Simulation summary

GeAsS in C2/m, #12 by r²SCAN+D4 → total magnetic moment 0.00 μB/formula unit
calcium metaniobate (CaNb2O6) in Pbcn, #60 by r²SCAN → total magnetic moment 0.00 μB/formula unit
CoAgAl in F-43m by r²SCAN (remark: not the ground state) → total magnetic moment 1.82 μB/formula unit
Li3IrO4 in C2/m, #12 by r²SCAN → total magnetic moment 0.00 μB/formula unit
NiMn2O4 in Fdd2 by r²SCAN+U+rVV10 → total magnetic moment 0.00 μB/formula unit
potassium graphite (KC8) in P6/mmm, #191 by PBEsol → total magnetic moment 0.00 μB/formula unit
Cu3AuBe2 in C2221 by r²SCAN → total magnetic moment 0.00 μB/formula unit
Ca2TiWO6 in P21/c by r²SCAN → total magnetic moment 0.00 μB/formula unit